DFT results

[LDA] Al2MgBa2As4 (C2/m, No. 12): ΔHf = -0.85 eV/atom
[r2SCAN] Sc2O5Se(21-1) slab (P21/c, No. 14), terminated by OSe (out of Sc2OSe), with O, a half-occupied layer of O, a half-occupied layer of O, O, 2 O, O, 2 Sc (out of Sc2OSe) and Sc2OSe beneath: surface relaxation Δz of the outer O atoms (relative to the slab center, outward positive) = -1.17 Å, surface relaxation Δz of the outer Se atoms (relative to the slab center, outward positive) = -0.32 Å